Y-Ru-Cu compound Y₆RuCu₅ in #65 by r2SCAN -> mean Bader charge (Y) 1.51 e, mean Bader charge (Ru) -2.08 e, mean Bader charge (Cu) -1.40 e
CdGaSiN₃ in #9, using the ZnGaSiN₃ cell parameters by PBEsol -> onset of strong absorption (10 per μm) 3.993 eV, reflectance at 589 nm 17.69 %, refractive index at 589 nm 2.452, extinction coefficient at 589 nm 0.000, refractive index at 193 nm 2.681, extinction coefficient at 193 nm 1.131
CaAuScSe₃ (calcium gold scandium selenide) in #11 by r2SCAN with spin–orbit coupling (remark: The undoped crystal's own electrons and holes change the coefficient by 10 μV/K or more up to 10¹⁹ per cm³ at 300 K, up to 10²⁰ at 600 K and up to 10²⁰ at 900 K, and the second set's often at heavier doping and lower temperature too. Those values hang on the gap, and on giving electrons and holes the same relaxation time. r2SCAN usually makes a gap too narrow. HSE06 gives these bands a gap of 0.18 eV) -> undoped Seebeck coefficient (third, 300 K) -44 μV/K, undoped Seebeck coefficient (third, 600 K) -39 μV/K, undoped Seebeck coefficient (third, 900 K) -47 μV/K
Sr3In2O5F2 in I4/mmm by r2SCAN -> nearest neighbours (In–O) 2.08 Å, nearest neighbours (Sr–F) 2.44 Å, nearest neighbours (Sr–O) 2.53 Å
tetragonal diplatinum silicide by r2SCAN -> formation energy -0.77 eV/atom; vs observed: formation enthalpy -213 kJ/mol, or -0.737 eV/atom (298 K)
BaLuPd₂P₂ (barium lutetium palladium phosphide) in #164, using the BaLaPd₂P₂ cell parameters by r2SCAN -> resistivity from phonons at 300 K (in the basal plane) 17.82 μΩ cm, resistivity from phonons at 300 K (along c) 2423 μΩ cm, electron-phonon coupling constant λ 0.334, electrons' mean free path at 300 K 10.67 nm
Ba-Sr-Zn-Bi compound BaSrZn₄Bi₄ in #123, periodic 1/1 multilayer by r2SCAN -> theoretical band gap 0.00 eV
half-Heusler GdPdBi by r2SCAN+rVV10 -> rms displacement along one axis at 0 K (Gd) 0.033 Å, rms displacement along one axis at 0 K (Pd) 0.040 Å, rms displacement along one axis at 0 K (Bi) 0.031 Å
RhPS4 in P-1 by r2SCAN+rVV10 -> mean phonon frequency (Rh) 186 cm-1, mean phonon frequency (P) 401 cm-1, mean phonon frequency (S) 265 cm-1
tellurium(IV) fluoride(100) surface in #19, F termination above F (out of TeF), F, Te (out of TeF), F and F by r2SCAN+rVV10 -> outer atoms move out from slab middle (F) -0.07 Å
NaTlPuF₆ (sodium thallium plutonium fluoride) in #163 by r2SCAN+U -> field gradient Vzz (Na) 0.34 ×10²¹ V/m², field gradient's asymmetry (Na) 0.75, quadrupole coupling size (Na) 0.853 MHz, highest NQR line (Na) 0.465 MHz, field gradient Vzz (Tl) 1.43 ×10²¹ V/m², field gradient's asymmetry (Tl) 0.62
C₁₈H₁₄N₂O in #15 by HSE06 -> theoretical least direct gap 2.65 eV, theoretical band gap with spin-orbit coupling 2.63 eV
monoclinic ZrO2 in P21/c, Mg on Zr's site next to a vacancy of O by HSE06 (remark: the host may rearrange around Mg_Zr–v_O(+2)) -> metastable transition level above valence band (+2/+1) 1.36 eV, metastable transition level below conduction band (+2/+1) 3.84 eV
AIS in #160 by r2SCAN -> electron density of states mass 0.13 m_e, effective density of conduction states at 300 K 1.2e+18 per cm³, distance to the next conduction band 3.01 eV, hole mass 0.82 m_e, hole density of states mass 4.2 m_e, effective density of valence states at 300 K 2.2e+20 per cm³
AuAsO₃ in #12, hole transport by HSE06 with spin–orbit coupling -> highest power factor over relaxation time (300 K) 4.1 ×10¹⁰ W/(m K² s), highest power factor over relaxation time (600 K) 11 ×10¹⁰ W/(m K² s), highest power factor over relaxation time (900 K) 20 ×10¹⁰ W/(m K² s)
Na4Zn3S5 in Pnma by r2SCAN -> free path beyond which half of the heat is carried at 300 K by the Boltzmann equation in r2SCAN 16.5 nm, share of the heat-carrying phonons' scattering that is by four-phonon collisions at 300 K by the Boltzmann equation in r2SCAN 8.0 %